First-principles data

When orthorhombic ReAl6 intermetallic (Cmcm) is calculated with r2SCAN, the unit cell volume is 448.6 Å³, the number of formula units Z is 4 and the volume per atom is 16.02 Å³.

When monoclinic hafnium niobium carbide Hf2Nb3C4 (C2/m) is calculated with r2SCAN, the unit cell volume (18 atoms) is 232.6 Å³.